crystal, space group, method, result
MnV(P2O7)2, P1, r2SCAN+U, volume of the unit cell (20 atoms) 254.0 Å³
LiGdCl4, "I41/a, tetragonal", r2SCAN+rVV10, cell volume (Z = 4) 541.9 Å³
Cs2Li2MgZnS4, "C222, orthorhombic", PET-OMAD-S (machine-learned potential), unit cell volume 461.3 Å³; number of formula units Z 2
In3Ga3Al2As8, "Pm, monoclinic", PBEsol, unit cell volume (16 atoms) 395.0 Å³
InAl2GaBAs5, "Cm, monoclinic", MACE-MPA-0 (machine-learned potential), unit cell volume (20 atoms) 451.9 Å³
wurtzite CdSe, -, BLYP, unit cell volume 126.5 Å³; number of formula units Z 2
ScB12, "Fm-3m, cubic", PET-OMat-S (machine-learned potential), cell volume 406.1 Å³; number of formula units Z 4
HfTiO, "P3m1, trigonal", SCAN+rVV10, unit cell volume (3 atoms) 40.52 Å³